First-principles data

[r2SCAN with HSE06 band edges] Ga7AlAs8 (F-43m), Al vacancy, in the growth that favours it most: defect formation energy at the valence band maximum (q = +1) = 2.43 eV, defect formation energy at the valence band maximum (q = 0) = 3.32 eV, defect formation energy at the valence band maximum (q = -2) = 3.94 eV, defect formation energy at the valence band maximum (q = -3) = 4.69 eV
[r2SCAN+rVV10] C3H5NO (P21/c): E above hull = 173 meV per atom, cohesive energy = 4.54 eV per atom, D_calc = 1.27 g cm⁻³
[r2SCAN+rVV10] amorphous Al61Hf18Si14Zr7 oxide (remark: a learned potential made the glass): material density = 4.74 g cm⁻³
[DFT (r2SCAN)] Al3 Ca3 Ge2 Ni1 (P-62m): stiffness coefficient c11 = 127 GPa, stiffness coefficient c12 = 33.9 GPa, stiffness coefficient c13 = 43.2 GPa, stiffness coefficient c33 = 137 GPa, stiffness coefficient c44 = 69.8 GPa
[HSE06 with spin–orbit coupling] Al2 Ba1 Si2 (I4/mmm), p-type carriers: S (600 K, doping 1e+18 cm⁻³) = 6 uV/K, S (600 K, doping 1e+19 cm⁻³) = 6 uV/K, S (600 K, doping 1e+20 cm⁻³) = 7 uV/K, S (600 K, doping 1e+21 cm⁻³) = 6 uV/K
[hybrid DFT (HSE06)] Al5 Cu3 Ni1 Rh1 (P4mm): average volume per atom = 12.9 Å³/atom
[r2SCAN with spin–orbit coupling] Cd1 Mg1 P4 Sn2 (I-4), p-type carriers: S (900 K, doping 1e+18 cm⁻³) = 712 uV/K, S (900 K, doping 1e+19 cm⁻³) = 515 uV/K, S (900 K, doping 1e+20 cm⁻³) = 320 uV/K, S (900 K, doping 1e+21 cm⁻³) = 142 uV/K
[hybrid DFT (HSE06)] double perovskite La2FeCoO6 (R-3) (remark: doubtful: it includes the strain energy of another functional's geometry): energy of mixing ΔE_mix (reference states: LaCoO3 and LaFeO3, both in space group R-3c) = -37.64 meV per atom
[PBEsol+SOC] Ba2SnF8 (C2/m): calculated band gap = 4.55 eV
[DFT (r2SCAN)] CoPtSi (F-43m), (110) surface, 9.6 Å film: vacuum work function = 4.93 eV
[r2SCAN+rVV10] Ir1 O7 Ru2 (P21/c): D_calc = 7.93 g cm⁻³, energy relative to the most stable decomposition products = 49 meV per atom, cohesive energy = 5.10 eV per atom, total density of states (TDOS) at EF = 0.34 per eV per atom
[hybrid DFT (HSE06)] tetragonal AgInS2(110)/tetragonal CdSnP2(110) interface (remark: not checked against measurements): VBM of the film relative to the substrate = -0.48 eV, CBM of the film relative to the substrate = -0.23 eV